Simulation summary

MACE-MPA-0 (machine-learned potential) predicts that tetragonal GaInNa2S4 (I-4) has a heat of formation of -0.93 eV atom⁻¹. DFT (LDA) gives trigonal GeAs4STe6 (P-3m1) (remark: doubtful: it includes the strain energy of another functional's geometry) a heat of formation of -0.04 eV atom⁻¹.